Simulation summary

crystal & symmetry & case & functional & result \\
\hline
Ta$_2$H & Cm, no. 8 & - & rev-vdW-DF2 & mass density 15.63 g/cm3; density of states at the Fermi level 0.53 per eV per atom \\
LiNO3·H2O & Imm2, #44 & - & vdW-DF3-opt2 & mass density 1.93 g/cm3; signed distance to the hull of all other phases (positive above) 42 meV atom⁻¹ \\
Sr$_2$MnO$_2$Cl$_2$ & I4/mmm, no. 139 & - & r2SCAN+U & mass density 4.23 g/cm3 \\
Ca3MgB16O28 & Pm & - & r²SCAN & mass density 3.29 g/cm3; E$_{coh}$ 6.63 eV atom⁻¹ \\
K$_3$Bi$_2$Br$_9$ & P1, no. 1 & - & r2SCAN+rVV10 & mass density 4.23 g/cm3; signed distance to the hull of all other phases (positive above) 38 meV atom⁻¹; E$_{coh}$ 2.83 eV atom⁻¹ \\
RbAuI$_3$ & C2/m, no. 12 & - & r2SCAN+rVV10 & mass density 5.54 g/cm3; signed distance to the hull of all other phases (positive above) -10 meV atom⁻¹; E$_{coh}$ 2.55 eV atom⁻¹ \\
TlCuThSe$_3$ & Cmcm, no. 63 & - & r2SCAN+rVV10 & mass density 7.57 g/cm3; signed distance to the hull of all other phases (positive above) -22 meV atom⁻¹; E$_{coh}$ 4.71 eV atom⁻¹ \\
V3CrAl2C2 & P3m1 & no spin & r²SCAN & mass density 5.07 g/cm3; E$_{coh}$ 5.45 eV atom⁻¹; density of states at the Fermi level 0.59 per eV per atom \\
NaCuVS$_3$ & Pnma, no. 62 & - & r²SCAN & mass density 3.32 g/cm3; signed distance to the hull of all other phases (positive above) 43 meV atom⁻¹; E$_{coh}$ 4.08 eV atom⁻¹ \\
Y$_2$ZnO$_2$ & I4/mmm, no. 139 & - & r²SCAN & mass density 5.06 g/cm3; signed distance to the hull of all other phases (positive above) 153 meV atom⁻¹; E$_{coh}$ 5.65 eV atom⁻¹; density of states at the Fermi level 0.21 per eV per atom \\
CoMnFe2O6 & R3 & - & r2SCAN+U & mass density 5.38 g/cm3 \\
KBi$_3$O$_4$I$_2$ & Amm2, no. 38 & - & r²SCAN & mass density 7.15 g/cm3; signed distance to the hull of all other phases (positive above) 17 meV atom⁻¹; E$_{coh}$ 3.48 eV atom⁻¹ \\